1. tetragonal TaMoSb (P4/nmm): r2SCAN+rVV10 cell volume (6 atoms) 118.5 Å³
2. monoclinic V2Sn3Se10 (C2/m): r2SCAN+D3(BJ) cell volume (30 atoms) 729.6 Å³, volume per atom 24.32 Å³
3. rhombohedral CsSmS2 (R-3m): r2SCAN+rVV10 cell volume (hexagonal axes, Z = 3) 359.2 Å³, volume per atom 29.93 Å³
4. TiMo5 (P-1): HSE12s cell volume (6 atoms) 91.92 Å³
5. tetragonal YCoSn (P4/nmm): r2SCAN cell volume 131.2 Å³, number of formula units Z 2
6. tetragonal MgRh2NiC (P4/mmm): LDA cell volume 59.53 Å³, number of formula units Z 1
7. Cs2GaAsS (C2/m): HSE06+D3 cell volume (20 atoms) 644.2 Å³, volume per atom 32.21 Å³
8. monoclinic Cs3Tl7Bi4 (C2/m): r2SCAN+rVV10 cell volume 1024 Å³, number of atoms in the cell 28
9. tetragonal Ba4Fe3O8 (I4/mmm): r2SCAN+U cell volume 470.7 Å³, number of formula units Z 2, volume per atom 15.69 Å³
10. tetragonal Mn2Co5Ni (P4/mmm): PBEsol (remark: doubtful) cell volume 80.77 Å³, number of atoms in the cell 8
11. trigonal LaCuGeH (P-3m1): r2SCAN cell volume 135.2 Å³, number of atoms in the cell 8, volume per atom 16.90 Å³
12. tetragonal InAlP2 (I-42d): r2SCAN cell volume 365.9 Å³, number of formula units Z 4